rhombohedral Y₅Sc₃As₂P₆ (#166) | r2SCAN | volume of the conventional unit cell (hexagonal axes, Z = 3): 1049 Å³ | volume per atom: 21.85 Å³
cubic Ti₆PdZn (#200) | optB88-vdW | unit cell volume: 127.8 Å³ | number of formula units Z: 1